First-principles data

Tl$_2$CuCoF$_6$ in I4/mmm | r²SCAN+U | electrons per atom (filled shells, Tl 6s): 1.9 | band centre from the valence band top (filled shells, Tl 6s): -2.69 eV | electrons per atom (filled shells, Tl 6p): 0.5 | band centre from the valence band top (filled shells, Tl 6p): -4.37 eV | electrons per atom (filled shells, Cu 3d): 9.2 | band centre from the valence band top (filled shells, Cu 3d): -2.43 eV
SrAl3Ge in I4mm | DFT-r2SCAN | absorption of a small sphere in water (400 to 700 nm): 12 μm²/μm³ | absorption of a small sphere in water (700 to 1350 nm): 4.8 μm²/μm³
Na$_3$BiO$_4$ in P2/c | DFT-r2SCAN | electronic permittivity: 3.64 | ionic permittivity: 7.13 | refractive index: 1.91 | birefringence: 0.215 | reflectance below the gap: 0.097 | electronic polarisability: 11.6 Å³ per formula unit
YBi3Cr4O12 in Pm | r²SCAN+U | switching barrier upper bound: 83.7 meV/atom | polar well depth upper bound: 83.7 meV/atom | ideal switching field upper bound: 247 MV/cm | non-polar reference's energy above the crystal: 83.7 meV/atom
Ga$_2$AlCrS$_6$ in C2/c, 300 K | DFT-r2SCAN | lattice thermal conductivity: 6.3 W/(m K) | isotopically pure lattice thermal conductivity: 6.4 W/(m K) | lattice thermal conductivity in 100 nm grains: 2.9 W/(m K) | lattice thermal diffusivity: 3.3 mm²/s | isochoric heat capacity: 1.92 MJ/(m³ K) | heat capacity weighted anharmonic linewidth percent of frequency: 1.9
Zr3N2 in R-3c, (01-12) surface | DFT-r2SCAN | surface energy: 2.00 J/m2
ordered BaZn$_2$Ge$_{0.5}$Si$_{1.5}$ in P$\bar{4}$m2 | DFT-r2SCAN | permittivity at 633 nm (ε1): 12 | permittivity at 633 nm (ε2): 17
WMn$_2$Ga in P4/mmm | DFT-PBEsol | magnetic moment: 0.13 μB/atom
Ta$_2$Ru$_3$Zn in P4/mmm | DFT-r2SCAN | colour CIELAB (L*): 79 | colour CIELAB (a*): 1 | colour CIELAB (b*): 1 | colour CIELAB (C*): 2
LaYCrN$_4$ in P2$_1$/m, valence-band holes | r²SCAN+SOC | highest power factor over relaxation time (300 K): 9.2 ×10¹⁰ W/(m K² s) | highest power factor over relaxation time (600 K): 17 ×10¹⁰ W/(m K² s) | highest power factor over relaxation time (900 K): 21 ×10¹⁰ W/(m K² s)
orthorhombic BiFeO$_3$, under 6 GPa pressure | PBEsol+DMFT (remark: not the ground state) | largest lasting moment of a d shell in the paramagnet: 4.678 μB | largest instantaneous moment of a d shell: 4.707 μB
V$_5$Ga$_5$Al$_2$ in C2/m | DFT-r2SCAN | field gradient Vzz (Al): 2.80 ×10²¹ V/m² | field gradient's asymmetry (Al): 0.96 | quadrupole coupling size (Al): 9.91 MHz | highest NQR line (Al): 2.64 MHz
KSn$_4$(PO$_4$)$_3$ in R3c, 300 K | DFT-r2SCAN | frequency below which heat is carried in 100 nm grains (50%): 30 cm-1
Sc$_5$Te$_6$ in C2/m | r²SCAN+rVV10 | resistivity times mean free path along worst axis: 23.1 ×10⁻¹⁶ Ω m²
amorphous SiO$_2$, O vacancy defect (Vac$_{O}$), arithmetic mean over sites | DFT-HSE06 (remark: this method failed its lab check; a learned potential made the glass; HSE06 spreads holes too much in silica; often metastable) | transition level above valence band (0/-1): 7.52 eV | transition level below conduction band (0/-1): -0.02 eV
C54-TiSi$_2$(311)/Si(111) interface with W substituted for Ti, 1.3·10¹⁴ at./cm² | DFT-r2SCAN (remark: a nearly equal site gives another shift; an idealized interface; this method failed its lab check) | shift of the electron barrier (doped less clean): -0.02 eV